DFT results

Q: What does DFT (PBEsol) give for cubic ZrN?
A: The electron mean free path (EMFP) at room temperature is 6.085 nm.

Q: What does DFT (PBEsol) give for rock-salt HfN (space group Fm-3m)?
A: The electron mean free path (EMFP) at room temperature is 6.032 nm.

Task: estimate the DFT (PBEsol) result for cubic Mg-Sc compound MgSc (space group #221) (in the MgLa lattice).
Answer: electron mean free path (EMFP) at room temperature 2.714 nm

Task: estimate the DFT (PBEsol) result for bcc V (under 12 GPa).
Answer: electron mean free path (EMFP) at room temperature 1.854 nm